| Formula | Space group | Theory | V/N [A^3/atom] |
|---|---|---|---|
| orthorhombic Hf2Ta2CN3 | Cmmm, No. 65 | GAM | 11.4 |